GaAlSb2 (R3m, rhombohedral) | PBEsol | formation energy from the elements: -0.11 eV atom⁻¹
α-V3S (110)/tetragonal MgSiAs2 (110) interface | r2SCAN+rVV10 | shortest distance across the interface: 2.47 angstrom | interface dipole: -0.837 eV
KLiMnO2 (C2/m, monoclinic) | r2SCAN+U (remark: without LO-TO splitting) | ω_max(Γ): 578 cm-1
RbYTe2 (P-3m1) | PBEsol | Debye temperature from elastic wave velocities: 184.7 K